Computed values

Calculations on zirconium aluminum silicide (Zr2AlSi3) (space group Amm2, no. 38) with DFT-r2SCAN yield a number of electrons in occupied 4d states per Zr atom of 3.4, a mean energy of the filled zirconium 4d states measured from the Fermi level of -2.39 eV, a number of electrons in occupied 3p states per Al atom of 2.0, a mean energy of the filled aluminum 3p states measured from the Fermi level of -3.56 eV, a number of electrons in occupied 3p states per Si atom of 2.8 and a mean energy of the filled silicon 3p states measured from the Fermi level of -3.36 eV.